Calculated properties

r2SCAN gives NaBaLuF6 [I-4] a cell volume (18 atoms) of 319.7 Å³.

r2SCAN predicts that MoGeSi [P4/nmm] has a volume of the conventional unit cell of 85.26 Å³ and a number of atoms in the cell of 6.